DFT results

1. RuZrSb (F-43m): r2SCAN meta-GGA ε2^inter(0.5 eV) 5.6, ε2^inter(0.75 eV) 1.3, ε2^inter(1 eV) 1.6, ε2^inter(1.25 eV) 2.7, ε2^inter(1.5 eV) 6.7, ε2^inter(2 eV) 4.2
2. ordered MoAs0.5P1.5 (Cm): r2SCAN meta-GGA ε2^inter(3 eV) 19, ε2^inter(5 eV) 18
3. Sn2AuCuSe4 (Fmm2): r²SCAN+rVV10 ε2^inter(3 eV) 9.9, ε2^inter(5 eV) 9.8
4. In5Zn2La5 (C2/m): r2SCAN meta-GGA ε2^inter(0.5 eV) 54, ε2^inter(0.75 eV) 42, ε2^inter(1 eV) 32, ε2^inter(1.25 eV) 34, ε2^inter(1.5 eV) 31, ε2^inter(2 eV) 24
5. ZnYCa2 (P4mm): r2SCAN meta-GGA ε2^inter(3 eV) 4.2, ε2^inter(5 eV) 4.0
6. Pd3Sc4 (R-3m): r2SCAN meta-GGA ε2^inter(3 eV) 7.4, ε2^inter(5 eV) 11
7. AgCoCa2N (P4/mmm): r2SCAN meta-GGA ε2^inter(3 eV) 10, ε2^inter(5 eV) 3.6
8. Sn3Pt4Ca2Sb (P-4m2): r2SCAN meta-GGA ε2^inter(0.5 eV) 59, ε2^inter(0.75 eV) 46, ε2^inter(1 eV) 41, ε2^inter(1.25 eV) 32, ε2^inter(1.5 eV) 20, ε2^inter(2 eV) 13
9. RhCu8Zn6 (R-3): r2SCAN meta-GGA ε2^inter(3 eV) 8.6, ε2^inter(5 eV) 6.4
10. NiYBaO4 (I4mm): r²SCAN+U ε2^inter(0.5 eV) 5.5, ε2^inter(0.75 eV) 4.7, ε2^inter(1 eV) 4.9, ε2^inter(1.25 eV) 5.9, ε2^inter(1.5 eV) 3.9, ε2^inter(2 eV) 1.8
11. VTi2Si6 (C222): r2SCAN meta-GGA ε2^inter(0.5 eV) 42, ε2^inter(0.75 eV) 28, ε2^inter(1 eV) 25, ε2^inter(1.25 eV) 23, ε2^inter(1.5 eV) 21, ε2^inter(2 eV) 18
12. Ag4Y3Ca (P4/mmm): r2SCAN meta-GGA ε2^inter(3 eV) 5.3, ε2^inter(5 eV) 4.4
13. Pt5KGe2 (Immm): r2SCAN meta-GGA ε2^inter(0.5 eV) 31, ε2^inter(0.75 eV) 36, ε2^inter(1 eV) 28, ε2^inter(1.25 eV) 27, ε2^inter(1.5 eV) 27, ε2^inter(2 eV) 21
14. ZrZnGe (Pnma): r2SCAN meta-GGA ε2^inter(3 eV) 17, ε2^inter(5 eV) 14
15. Cu2SrSbAs (P4/nmm): r2SCAN meta-GGA ε2^inter(0.5 eV) 48, ε2^inter(0.75 eV) 39, ε2^inter(1 eV) 15, ε2^inter(1.25 eV) 6.5, ε2^inter(1.5 eV) 5.6, ε2^inter(2 eV) 3.9
16. Au5Ca3 (P-62m): r2SCAN meta-GGA ε2^inter(3 eV) 4.1, ε2^inter(5 eV) 5.7